Compound & Symmetry & Theory & Formation energy relative to the convex hull [meV/atom] & E_coh [eV atom⁻¹] & Crystal density [g/cc] & Formation energy E_f calculated with spin–orbit coupling (SOC) [eV atom⁻¹] \\
\hline
tetragonal Ca2IClF2 & P4mm & r2SCAN+rVV10 & 21 & 4.81 & 3.82 & -3.315 \\